Pd2OCl2 in I41/amd / a calculation of effective masses (r²SCAN on HSE06's structure, without spin-orbit coupling) / mean hole mass: 1.84 mₑ / density-of-states mass of the electrons: 4.68 mₑ / electron mass in the lightest direction: 0.96 mₑ / electron mass in the heaviest direction: 2.95 mₑ / electrons' distance to the next band at their edge: 0.85 eV / density-of-states mass of the holes: 2.92 mₑ
Te3Cl2 in P21/c / r²SCAN+rVV10, averaged at 300 K / mean hole mass: 1.31 mₑ
SrSnO3 in Imma / a calculation of effective masses (r²SCAN on HSE06's structure, without spin-orbit coupling) / mean hole mass: 1.81 mₑ / density-of-states mass of the electrons: 0.34 mₑ / electron mass in the lightest direction: 0.31 mₑ / electron mass in the heaviest direction: 0.37 mₑ / electrons' distance to the next band at their edge: 3.80 eV / density-of-states mass of the holes: 4.36 mₑ
BaZnO2 in P3121 / r²SCAN, averaged at 300 K / mean hole mass: 4.04 mₑ
MgMn2As2 in P-3m1 / r²SCAN+rVV10, averaged at 300 K / mean hole mass: 0.68 mₑ
LiBiOI2 in P4/nmm / r²SCAN, averaged at 300 K / mean hole mass: 0.77 mₑ
AlGePo in R-3m / r²SCAN+rVV10, averaged at 300 K / mean hole mass: 0.22 mₑ
In3SCl in R3c / r²SCAN+rVV10, averaged at 300 K / mean hole mass: 1.75 mₑ